First-principles data

Fe5 Hf1 (space group F4̄3m, #216) (P = 5 GPa) was studied in DFT-PBEsol (remark: without LO-TO splitting), where its top zone-centre optical mode equals 438 1/cm.